{"compound": "WRh3Ga2", "space_group": "P4/mmm", "method": "r2SCAN", "density of states at the Fermi energy [per eV per atom]": 0.44}
{"compound": "double perovskite Ca2FeMoO6(11-3) surface", "method": "r2SCAN", "remark": "perhaps lowered by a distortion", "surface energy per unit area [J/m²]": 1.08}
{"compound": "YTiO3F", "space_group": "No. 12", "method": "r2SCAN", "mean atoms-in-molecules (AIM) basin volume for Y [Å3]": 12.9, "mean atoms-in-molecules (AIM) basin volume for Ti [Å3]": 7.0, "mean atoms-in-molecules (AIM) basin volume for O [Å3]": 14.9, "mean atoms-in-molecules (AIM) basin volume for F [Å3]": 16.6}
{"compound": "Sr3Cr2HfO9", "space_group": "No. 5", "method": "HSE06", "theoretical direct band gap [eV]": 2.43, "theoretical Eg (with SOC) [eV]": 2.43}
{"compound": "sodium orthotitanate (Na4TiO4)", "space_group": "No. 2", "system": "holes", "method": "HSE06 with spin–orbit coupling", "remark": "The holes are so heavy that they may hop rather than move in bands, which the calculation assumes", "S (300 K, doping 1e+18 cm⁻³) [μV K⁻¹]": 806, "S (300 K, doping 1e+19 cm⁻³) [μV K⁻¹]": 608, "S (300 K, doping 1e+20 cm⁻³) [μV K⁻¹]": 409, "S (300 K, doping 1e+21 cm⁻³) [μV K⁻¹]": 213}
{"compound": "Ni5Au", "space_group": "P4/mmm", "method": "BLYP", "near-Fermi-level density of states (DOS, window half-width ≈ 0.2 eV) [states/eV per atom]": 1.647, "spin polarization P close to the Fermi level [%]": -76.27, "highest spin moment of any atom [μB]": 0.634}
{"compound": "Ca3Hg2", "space_group": "No. 127", "method": "r2SCAN", "density of states at the Fermi energy [per eV per atom]": 0.72}
{"compound": "ZrWN2", "space_group": "No. 174", "system": "-2% isotropic strain within the (0001) plane", "method": "MACE-MPA-0 (machine-learned potential)", "strain energy [meV/atom]": 11.85, "mean in-plane stress σ∥ (positive = tensile) [GPa]": -8.708}
{"compound": "C9H14CdKN3O10", "space_group": "No. 2", "method": "r2SCAN+rVV10", "principal component of the electric field gradient at the potassium site [×10²¹ V/m²]": -2.38, "ηQ(K)": 0.71, "K NQCC (absolute value) [MHz]": 3.47, "highest K NQR frequency [MHz]": 1.88, "principal component of the electric field gradient at the cadmium site [×10²¹ V/m²]": -6.16, "ηQ(Cd)": 0.86}
{"compound": "C13H19NO", "space_group": "Cc", "method": "r2SCAN with spin–orbit coupling", "spin splitting of the valence band [meV]": 0.00, "spin splitting ΔCB [meV]": 0.00}
{"compound": "LiAg3", "space_group": "I4/mmm", "system": "(112) surface", "method": "r2SCAN", "workfunction [eV]": 4.01}
{"compound": "CaPd7", "space_group": "No. 225", "method": "PBEsol", "softest optical mode frequency at q = 0 (negative if unstable) [cm⁻¹]": 99.77, "total EPC strength λ": 0.258, "mean free path le of conduction electrons at room temperature [nm]": 6.935}